[r2SCAN, against HSE06's band edges] monoclinic K2Zn2O3 (space group P21/c), Ni_i: donor CTL below the CB minimum = 0.76 eV, deepest defect level measured from the nearest band edge = 1.13 eV
[r2SCAN, against HSE06's band edges] Ga4SnO8 (space group C2/m), interstitial C: donor CTL below the CB minimum = 1.00 eV, acceptor level above the VBM = 3.61 eV, deepest defect level measured from the nearest band edge = 1.91 eV